Simulation summary

Q: What does PBEsol+DMFT give for the (100) AgCuTeO surface in P4/nmm, #129 (slab thickness = 11.3 Å)?
A: The electronic heat capacity coefficient γ is 5.944 mJ/(mol K²).

Q: What does r2SCAN give for Li2Cr3PaN6 in C2/m, #12?
A: The energy above hull is 66 meV/atom, the cohesive energy is 5.06 eV/atom, the states at Fermi level is 0.21 per eV per atom, the unenhanced Sommerfeld coefficient is 6.0 mJ/(mol K²), the density is 6.85 g/cm³ and the formation energy with spin-orbit coupling is -1.008 eV/atom.

Q: What does r2SCAN give for Dy2S3 in Pnma?
A: The vibrational entropy (50 K) is 16.5 J/(mol K), the vibrational entropy (100 K) is 52.0 J/(mol K), the vibrational entropy (200 K) is 114.5 J/(mol K), the vibrational entropy (298 K) is 159.0 J/(mol K), the vibrational entropy (600 K) is 242.5 J/(mol K) and the vibrational entropy (1000 K) is 305.5 J/(mol K).

Task: estimate the r2SCAN result for La4O4Se2S in Amm2, #38.
Answer: isochoric heat capacity (50 K) 67 J/(mol K), isochoric heat capacity (100 K) 145 J/(mol K), isochoric heat capacity (200 K) 218 J/(mol K), isochoric heat capacity (298 K) 245 J/(mol K), isochoric heat capacity (600 K) 266 J/(mol K) and isochoric heat capacity (1000 K) 272 J/(mol K)

Task: estimate the r2SCAN result for Zr3Ni12In in P4/mmm, #123.
Answer: energy above hull 39 meV/atom, cohesive energy 5.04 eV/atom, states at Fermi level 0.34 per eV per atom, unenhanced Sommerfeld coefficient 13.0 mJ/(mol K²) and density 8.90 g/cm³

Q: What does r²SCAN+U give for Sr6UO8 in Fm-3m, #225?
A: The isochoric heat capacity (50 K) is 74 J/(mol K), the isochoric heat capacity (100 K) is 180 J/(mol K), the isochoric heat capacity (200 K) is 291 J/(mol K), the isochoric heat capacity (298 K) is 332 J/(mol K), the isochoric heat capacity (600 K) is 363 J/(mol K) and the isochoric heat capacity (1000 K) is 370 J/(mol K).

Task: estimate the r²SCAN+rVV10 result for Ba4P2S in Fd-3m, #227.
Answer: vibrational entropy (50 K) 56.0 J/(mol K), vibrational entropy (100 K) 130.2 J/(mol K), vibrational entropy (200 K) 233.8 J/(mol K), vibrational entropy (298 K) 299.6 J/(mol K), vibrational entropy (600 K) 419.3 J/(mol K) and vibrational entropy (1000 K) 508.2 J/(mol K)

Task: estimate the PET-MAD, harmonic, on a structure that the potential relaxed and DFT didn't result for YNiHfN3 in Pnma, #62.
Answer: ratio of the lowest phonon gap's upper edge to its lower (1 if there is no gap) by a learned potential 1.29, zero-point energy by a learned potential 65.3 meV per atom and vibrational entropy at 298 K by a learned potential 120.6 J/(mol K)

Task: estimate the r2SCAN result for Nb4Zn5 in I4/mmm, #139.
Answer: energy above hull 112 meV/atom, cohesive energy 3.77 eV/atom, states at Fermi level 0.78 per eV per atom, unenhanced Sommerfeld coefficient 16.56 mJ/(mol K²) and density 8.04 g/cm³

Q: What does r2SCAN give for NaErGeO4 in Pnma?
A: The isochoric heat capacity (50 K) is 23.1 J/(mol K), the isochoric heat capacity (100 K) is 61.6 J/(mol K), the isochoric heat capacity (200 K) is 110.6 J/(mol K), the isochoric heat capacity (298 K) is 135.1 J/(mol K), the isochoric heat capacity (600 K) is 161.7 J/(mol K) and the isochoric heat capacity (1000 K) is 169.4 J/(mol K).

Q: What does r²SCAN+rVV10 give for Cs3NaU2Te6 in C2/m, #12?
A: The energy above hull is 0.0 meV/atom, the cohesive energy is 3.76 eV/atom, the states at Fermi level is 0.19 per eV per atom, the unenhanced Sommerfeld coefficient is 5.4 mJ/(mol K²), the density is 5.73 g/cm³ and the formation energy with spin-orbit coupling is -1.222 eV/atom.

Q: What does r2SCAN give for TbSF in P4/nmm?
A: The vibrational entropy (50 K) is 6.0 J/(mol K), the vibrational entropy (100 K) is 22.8 J/(mol K), the vibrational entropy (200 K) is 56.7 J/(mol K), the vibrational entropy (298 K) is 82.2 J/(mol K), the vibrational entropy (600 K) is 131.7 J/(mol K) and the vibrational entropy (1000 K) is 169.2 J/(mol K).